arsenopyrite-type RuSbTe in P2₁/c / HSE / calculated least direct gap 1.28 eV [measured: band gap 0.5 eV]